Computed values

compound  symmetry  case  theory  result
InCr(BO3)2  R-3  at 300 K  r2SCAN+U  percentage ratio of third-order to harmonic forces under classical thermal sampling 12; 4ph percentage of the scattering rate of heat-carrying modes 3; percentage of lattice thermal conductivity from wave-like tunnelling 1
Ag2SnTe2S  Cmc21  at 300 K  r2SCAN+rVV10  percentage ratio of third-order to harmonic forces under classical thermal sampling 25; 4ph percentage of the scattering rate of heat-carrying modes 34; percentage of lattice thermal conductivity from wave-like tunnelling 23
La2Hf2O5Se2  I4/mmm  at 300 K  r2SCAN meta-GGA  percentage ratio of third-order to harmonic forces under classical thermal sampling 15; 4ph percentage of the scattering rate of heat-carrying modes 7; percentage of lattice thermal conductivity from wave-like tunnelling 3
PtGe2Te2S2  C2/m  at 600 K  r2SCAN+rVV10  percentage ratio of third-order to harmonic forces under classical thermal sampling 22; 4ph percentage of the scattering rate of heat-carrying modes 11; percentage of lattice thermal conductivity from wave-like tunnelling 2
Pd(BF4)F  P4/n  at 300 K  r2SCAN meta-GGA  percentage ratio of third-order to harmonic forces under classical thermal sampling 17
VN  I41md  at 600 K  r2SCAN meta-GGA  percentage ratio of third-order to harmonic forces under classical thermal sampling 13; 4ph percentage of the scattering rate of heat-carrying modes 4; percentage of lattice thermal conductivity from wave-like tunnelling 1
calcium ruthenium oxide CaRu2O6  P-31m  at 300 K  r2SCAN meta-GGA  percentage ratio of third-order to harmonic forces under classical thermal sampling 16; 4ph percentage of the scattering rate of heat-carrying modes 5; percentage of lattice thermal conductivity from wave-like tunnelling 3
barium thulium selenide BaTm2Se4  Pnma  at 300 K  r2SCAN+rVV10  percentage ratio of third-order to harmonic forces under classical thermal sampling 18; 4ph percentage of the scattering rate of heat-carrying modes 5; percentage of lattice thermal conductivity from wave-like tunnelling 6
lanthanum cobalt iridium oxide LaCoIrO6  P312  at 600 K  r2SCAN+U  percentage ratio of third-order to harmonic forces under classical thermal sampling 21; 4ph percentage of the scattering rate of heat-carrying modes 11; percentage of lattice thermal conductivity from wave-like tunnelling 10
potassium copper silver arsenide K4CuAgAs2  C2/m  at 300 K  r2SCAN+rVV10  percentage ratio of third-order to harmonic forces under classical thermal sampling 26; 4ph percentage of the scattering rate of heat-carrying modes 12; percentage of lattice thermal conductivity from wave-like tunnelling 10
zinc nickel aluminum oxide ZnNiAl4O8  R3m  at 300 K  r2SCAN+U  percentage ratio of third-order to harmonic forces under classical thermal sampling 14; 4ph percentage of the scattering rate of heat-carrying modes 5; percentage of lattice thermal conductivity from wave-like tunnelling 14
lonsdaleite Si  -  at 300 K  r2SCAN meta-GGA  percentage ratio of third-order to harmonic forces under classical thermal sampling 14; 4ph percentage of the scattering rate of heat-carrying modes 7; percentage of lattice thermal conductivity from wave-like tunnelling 0.00
NiTeO4  Imma  at 600 K  r2SCAN+U  percentage ratio of third-order to harmonic forces under classical thermal sampling 19; 4ph percentage of the scattering rate of heat-carrying modes 7; percentage of lattice thermal conductivity from wave-like tunnelling 6
NaSm3GeS7  P63  at 600 K  r2SCAN meta-GGA  percentage ratio of third-order to harmonic forces under classical thermal sampling 24; 4ph percentage of the scattering rate of heat-carrying modes 9; percentage of lattice thermal conductivity from wave-like tunnelling 23
barium zinc oxide BaZnO2  Cmcm  at 300 K  r2SCAN meta-GGA  percentage ratio of third-order to harmonic forces under classical thermal sampling 21; 4ph percentage of the scattering rate of heat-carrying modes 10; percentage of lattice thermal conductivity from wave-like tunnelling 4
Ag2Cr2GeS6  C2/m  at 300 K  r2SCAN meta-GGA  percentage ratio of third-order to harmonic forces under classical thermal sampling 17; 4ph percentage of the scattering rate of heat-carrying modes 18; percentage of lattice thermal conductivity from wave-like tunnelling 3